DFT results

We ran HSE06+D3 on Ba3MgCd5As6 (space group P31m) and found that its volume of the conventional unit cell (Z = 1) is 389.5 Å³ and its volume per atom is 25.97 Å³.

We ran r²SCAN on rhombohedral Lu6MoO12 and found that its volume of the conventional unit cell (hexagonal axes, Z = 3) is 731.9 Å³ and its volume per atom is 12.84 Å³.

We ran GGA-PBEsol on MoWCO (space group P3m1) and found that its volume of the conventional unit cell (4 atoms) is 47.68 Å³.

We ran GGA-PBEsol on YScCuS2Te2O14 (space group P1) and found that its volume of the conventional unit cell (Z = 1) is 263.6 Å³.

When TaVMoC2 (space group R3m) is calculated with r²SCAN, the volume of the conventional unit cell (hexagonal axes) is 172.2 Å³ and the number of formula units Z is 3.

When AgAuBr4 (space group C2/c) is calculated with r2SCAN+rVV10, the volume of the conventional unit cell is 660.2 Å³, the number of atoms in the cell is 24 and the volume per atom is 27.51 Å³.

When CdHgSeTe (space group P3m1) is calculated with revPBE+D3(BJ), the volume of the conventional unit cell (4 atoms) is 126.0 Å³.

When Ga2AlInAsBi3 (space group Cm) is calculated with GGA-PBEsol, the volume of the conventional unit cell is 491.9 Å³, the number of atoms in the cell is 16 and the volume per atom is 30.74 Å³.

We ran GGA-PBEsol on Li2SrGeSe4 (space group I-42m) and found that its volume of the conventional unit cell (Z = 2) is 377.9 Å³.

When HfSe2S3 (space group Cmcm) is calculated with r2SCAN+rVV10, the volume of the conventional unit cell is 553.4 Å³, the number of atoms in the cell is 24 and the volume per atom is 23.06 Å³.

We ran r²SCAN on La2Pd8B (space group Amm2) and found that its volume of the conventional unit cell (Z = 2) is 390.5 Å³.

We ran r²SCAN on La3Ni2B2N3 (space group I4/mmm) and found that its volume of the conventional unit cell is 281.2 Å³, its number of atoms in the cell is 20 and its volume per atom is 14.06 Å³.

When Ta2GaC MAX phase (space group P63/mmc) is calculated with rVV10, the volume of the conventional unit cell is 116.6 Å³ and the number of formula units Z is 2.

When CaAl2Si2-type BaCd2As2 (space group P-3m1) is calculated with r2SCAN+rVV10, the volume of the conventional unit cell is 136.1 Å³ and the number of formula units Z is 1.

When calcium carbonate (space group P-1) is calculated with HSE, the volume of the conventional unit cell is 122.8 Å³ and the number of formula units Z is 2.

We ran r²SCAN on manganese aluminum (space group Pm-3m) (remark: doubtful) and found that its volume of the conventional unit cell (Z = 1) is 27.90 Å³.

When Bi5Ga2O5F6 (space group P4/mmm) is calculated with r²SCAN, the volume of the conventional unit cell (Z = 1) is 276.8 Å³.

We ran r²SCAN on In5N3As2 (space group C2) and found that its volume of the conventional unit cell is 396.4 Å³ and its number of formula units Z is 2.

When Ca3Al2Si2 (space group Immm) is calculated with GGA-PBEsol, the volume of the conventional unit cell is 333.0 Å³ and the number of atoms in the cell is 14.

When CsY3ThCoNi2C9 (space group Pmn21) is calculated with r²SCAN, the volume of the conventional unit cell (34 atoms) is 514.8 Å³ and the volume per atom is 15.14 Å³.

We ran HSE on CsCl-type CoGa and found that its volume of the conventional unit cell is 22.88 Å³ and its number of atoms in the cell is 2.

We ran r²SCAN on SrAg3Ga2 (space group C2/m) and found that its volume of the conventional unit cell is 513.5 Å³, its number of formula units Z is 4 and its volume per atom is 21.40 Å³.

We ran HISS on MgCdSn2P4 (space group I-4) and found that its volume of the conventional unit cell (16 atoms) is 396.9 Å³.

When In3AlNAs3 (space group P3m1) is calculated with PBE+D3, the volume of the conventional unit cell (8 atoms) is 192.4 Å³.